Formula & Symmetry & Functional & Refractive indices for light polarised (across c) & Refractive indices for light polarised (along c) \\
\hline
tetragonal Sr$_2$Ca$_2$BiSbO & I4mm & r²SCAN and r²SCAN+rVV10 & 2.844 & 2.708 \\